DFT results

## cubic palladium thallium fluoride (PdTl₂F₆) (Fm3̄m, cubic)
PET-MAD-S 1.6 (machine-learned potential) results
volume of the unit cell: 628.3 Å³
number of atoms in the cell: 36

## GeSi5N8 (I-4)
MACE-MPA-0 (machine-learned potential) results
volume of the unit cell: 281.5 Å³
number of atoms in the cell: 28

## breithauptite (nickel monoantimonide) (P6₃/mmc, hexagonal)
DFT-PBEsol results
volume of the unit cell (4 atoms): 67.32 Å³

## triclinic hafnium tin molybdenum telluride (HfSnMoTe₆) (P1, triclinic)
r²SCAN+rVV10 results
volume of the unit cell (72 atoms): 2170 Å³
volume per atom: 30.14 Å³

## monoclinic lanthanum copper antimonide (LaCu₃Sb₂) (C2/m, monoclinic)
r²SCAN+rVV10 results
volume of the unit cell: 1459 Å³
number of formula units Z: 12
volume per atom: 20.26 Å³

## In3As2Sb (P3m1)
DFT-PBEsol results
volume of the unit cell: 182.1 Å³
number of atoms in the cell: 6
volume per atom: 30.36 Å³

## diamond-cubic germanium
DFT-r2SCAN results
volume of the unit cell (8 atoms): 182.8 Å³

## hexagonal Sc₁₀Ge₃Te₃ (P6̄2m, hexagonal)
DFT-r2SCAN results
volume of the unit cell: 341.3 Å³
number of atoms in the cell: 16
volume per atom: 21.33 Å³

## tetragonal Hf₃Rh₄Pt intermetallic (P4/mmm, tetragonal)
DFT-r2SCAN results
volume of the unit cell: 130.8 Å³
number of atoms in the cell: 8

## orthorhombic lutetium copper silicide (Lu₃Cu₄Si₄) (Immm, orthorhombic)
DFT-r2SCAN results
volume of the unit cell: 348.0 Å³
number of atoms in the cell: 22

## Fe2SnSi (P-6m2)
DFT-PBEsol results
volume of the unit cell (12 atoms): 178.2 Å³

## Sr3PbSe4 (Cmcm)
r²SCAN+rVV10 results
volume of the unit cell: 957.8 Å³
number of formula units Z: 4